Q: What does r2SCAN meta-GGA give for HfZrC2 [R-3m]?
A: The field gradient Vzz (Hf) is 0.30 ×10²¹ V/m², the field gradient's asymmetry (Hf) is 0.00, the quadrupole coupling size (Hf) is 24.3 MHz, the highest NQR line (Hf) is 5.20 MHz, the field gradient Vzz (Zr) is -0.13 ×10²¹ V/m² and the field gradient's asymmetry (Zr) is 0.00.

Task: estimate the HISS result for cubic VMn2Si [Fm-3m] (under 7.5 GPa pressure).
Answer: volume 10.5 Å³ per atom

Q: What does r2SCAN meta-GGA give for 15R-SiC [R3m] (600 K)?
A: The lattice thermal conductivity (a) is 150 W/(m K), the lattice thermal conductivity (b) is 150 W/(m K) and the lattice thermal conductivity (c) is 120 W/(m K).

Task: estimate the r²SCAN+rVV10 and r²SCAN result for orthorhombic Sr3GeO [Imma].
Answer: mean longitudinal polar phonon 24 meV

Q: What does GGA-PBEsol give for Cd5OS4 [I-4m2]?
A: The formation energy is -0.67 eV per atom.

Task: estimate the r2SCAN meta-GGA result for orthorhombic ZrAsS [Immm].
Answer: states at the Fermi level 0.20 per eV per atom

Q: What does r2SCAN meta-GGA give for cubic SrAg5 [F-43m]?
A: The resistivity at 300 K is 19.8 μΩ cm.

Q: What does r²SCAN+U give for AgNiPd2O6 [C2/m]?
A: The bulk modulus is 79 GPa.

Task: estimate the r²SCAN+rVV10 result for Pnma Cr3C(011) on Cc Cu2SnS3(010).
Answer: shortest distance across 2.21 Å and interface dipole -0.198 eV

Q: What does r2SCAN meta-GGA give for orthorhombic Tl2S2Te (110) [Cmc21] (t_film = 11.9 Å)?
A: The surface energy is 0.19 J/m².

Q: What does r²SCAN+rVV10 give for a neutral Cu-on-Fe antisite in FeCuO3 [R-3] (40-atom cell, from the pure elements) (remark: not the ground state)?
A: The formation energy is 2.71 eV.

Task: estimate the r2SCAN meta-GGA result for LiMgN [Pnma] (at 300 K).
Answer: lattice thermal conductivity 9.9 W/(m K), isotopically pure lattice thermal conductivity 10 W/(m K), lattice thermal conductivity in 100 nm grains 7.4 W/(m K), lattice thermal diffusivity 3.4 mm²/s, isochoric heat capacity 2.92 MJ/(m³ K) and heat capacity weighted anharmonic linewidth percent of frequency 2.6

Q: What does r²SCAN with spin–orbit coupling give for Ti3Co2Au [P4/mmm]?
A: The spin magnetisation is 0.34 T.

Q: What does r²SCAN+rVV10 give for the β-W(100)/W5Si3(100) interface?
A: The work of separation is 4.05 J/m², the shortest distance across is 2.38 Å and the contact potential is -0.07 eV.

Q: What does r2SCAN meta-GGA give for tetragonal PdNi3Si2 [P4mm]?
A: The resistivity at 300 K is 12.9 μΩ cm.

Task: estimate the vdW-DF-cx result for C40 VSi2.
Answer: spin moment of V 0.00 μB

Q: What does HSE06 hybrid DFT give for monoclinic C6H6F4N2O3 [P21]?
A: The calculated band gap is 4.36 eV.

Q: What does r2SCAN meta-GGA give for the (012) surface of V6O13 [Fmmm] (ending in VO over O and VO)?
A: The work function is 5.22 eV.

Q: What does r²SCAN+U give for double perovskite Sr2FeSbO6 [P21/c] (600 K)?
A: The median free path (heat carriers) is 1.8 nm, the median speed (heat carriers) is 2.6 km/s and the median lifetime (heat carriers) is 0.79 ps.

Q: What does r²SCAN+rVV10 with HSE06 band edges give for P-62m CaAgAs(10-10) on C2/m As2Te3(001)?
A: The valence offset (film less substrate) is 0.71 eV.

Task: estimate the r²SCAN+rVV10 with HSE06 band edges result for a CuZn(110) coating on ThO2(111) (fluorite type).
Answer: electron barrier 2.75 eV

Q: What does GGA-PBEsol give for hexagonal TiWInC [P63mc]?
A: The calculated band gap is 0.00 eV.

Q: What does r²SCAN+rVV10 give for tetragonal BaCa2SbAs [P4mm]?
A: The energy above hull is 120 meV/atom, the cohesive energy is 3.73 eV/atom, the density is 3.49 g/cm³ and the formation energy with spin-orbit coupling is -1.228 eV/atom.

Q: What does r2SCAN meta-GGA give for orthorhombic Sr2LaTa3O11 [Immm]?
A: The electron density of states mass is 2.0 m_e, the effective density of conduction states at 300 K is 7.2e+19 per cm³, the distance to the next conduction band is 0.00 eV, the hole mass is 2.3 m_e, the hole density of states mass is 3.3 m_e and the effective density of valence states at 300 K is 1.5e+20 per cm³.